Task: estimate the r²SCAN result for Ti8GeSb2 (space group C2/m).
Answer: magnetic moment per atom 0.09 μB per atom

Task: estimate the r²SCAN result for AuBe5-type Ni$_5$Zr (space group F$\bar{4}$3m).
Answer: magnetic moment per atom 0.26 μB per atom

Task: estimate the r2SCAN+rVV10 result for Sn$_3$Ti$_2$O$_{10}$ (space group P$\bar{4}$2$_1$m).
Answer: magnetic moment per atom 0.00 μB per atom

Q: What does r2SCAN+U give for Ti13O22 (space group P-1)?
A: The magnetic moment per atom is 0.00 μB per atom.

Task: estimate the r²SCAN result for Zr6PdZn (space group Pm-3).
Answer: magnetic moment per atom 0.09 μB per atom

Task: estimate the optB86b-vdW result for a (001) slab of plutonium monoantimonide (space group Fm$\bar{3}$m) (film 6.1 angstroms in thickness).
Answer: magnetic moment per atom 2.52 μB per atom

Task: estimate the r2SCAN+U result for VKRb$_2$F$_6$ (space group C2/m).
Answer: magnetic moment per atom 0.20 μB per atom

Task: estimate the r²SCAN result for TiRb$_2$Br$_5$ (space group P4/mmm).
Answer: magnetic moment per atom 0.12 μB per atom

Q: What does r²SCAN give for GaIrHf (space group P$\bar{6}$2m) (remark: the magnetic order is undecided)?
A: The magnetic moment per atom is 0.02 μB per atom.

Q: What does PBE give for polydymite (trinickel tetrasulfide)?
A: The magnetic moment per atom is 0.00 μB per atom.

Task: estimate the PBEsol result for Cu$_3$Ni$_4$Co (space group P2/m) (ε$_{biax}$ = +2% in the (001) plane, all other strains zero).
Answer: magnetic moment per atom 0.43 μB per atom

Task: estimate the r²SCAN result for BiSc$_2$As (space group P4/nmm).
Answer: magnetic moment per atom 0.00 μB per atom